DFT results

Compound; Symmetry; System; Method; Remark; Calculated band gap [eV]; experimental value
TiCo3 intermetallic; No. 166; -; r2SCAN; -; 0.00; -
BaMgAl4CSe6; F-43m; -; r2SCAN; -; 2.42; -
CrMn3Ni2 intermetallic; No. 38; +1.6% isotropic strain within the (001) plane; r2SCAN; -; 0.00; -
AgBiGe2S6; C2/c; -; HSE06; -; 1.90; -
ordered Cs0.5Rb1.5Se; No. 115; -; HSEsol; -; 2.54; -
francium protactinium iodide (Fr2PaI6); No. 225; -; HSE06; -; 3.21; -
BaNi5Ga3 intermetallic; No. 67; -; r2SCAN; -; 0.00; -
CuGaS0.5Se1.5; I-42d; random alloy; HSE06; -; 1.52; undoped CuGaS0.5Se1.5 (alloy, I-42d): optical gap 1.67 eV (absorption)
Pd2Co3Pt2Ni intermetallic; No. 119; +1.5% isotropic strain within the (100) plane; HSE06; -; 0.00; -
silver copper selenide (Ag3CuSe2); No. 155; -1.5% isotropic strain within the (11-20) plane; PBEsol; -; 0.00; -
RbBr2Cl4; I-42d; -; r²SCAN+rVV10; -; 0.00; -
Cu8AgAu intermetallic; No. 10; at the lattice parameters of Pt8AgAu; PBEsol; -; 0.00; -
lanthanum silver silicide (La2AgSi); No. 225; -; SG4; -; 0.00; -
calcium cadmium bromide (CaCdBr4); No. 12; -; HSE06; -; 4.24; -
Ti2RuZn intermetallic; No. 123; uniaxial strain ε = -1% along [001]; r2SCAN; -; 0.00; -
Li3FeN2; Ibam; -; HSE06; -; 3.09; -
Ca3UZr2N6; C2/m; -; HSE06; -; 0.00; -
calcium europium vanadium oxide (CaEuV2O8); No. 119; -; HSE06; -; 0.00; -
iridium boride (IrB4); No. 166; -; r2SCAN; -; 0.00; -
PtCu2In intermetallic; No. 119; -; mBEEF; -; 0.00; -
GeIr2O6; No. 14; -; r2SCAN; -; 0.00; -
CH2ClF; P21; at 1 GPa; DD-PBE0; -; 10.59; -
C18F12; C2/c; -; HSE06+D3; doubtful: it relaxed to a cell whose proportions differ from the given one's by over 8%; 3.32; -
PdPtIn intermetallic; No. 11; -; r2SCAN; -; 0.00; -